Calculated properties

TPSSh predicts that PbGe2SeTe2 in Immm has a calculated smallest valence-to-conduction band gap at the same k-point of 0.807 eV.
B1WC predicts that LiZn2GaS4 in I-42m, no. 121 (under biaxial strain of -2.4% in the (100) plane) has a calculated smallest valence-to-conduction band gap at the same k-point of 3.588 eV.
HSE06 predicts that Tl3AsTe3 in R3m, no. 160 has a calculated smallest valence-to-conduction band gap at the same k-point of 0.161 eV.
HISS gives ordered In0.5GaAl0.5O3 in C2/c, no. 15 a calculated smallest valence-to-conduction band gap at the same k-point of 5.025 eV.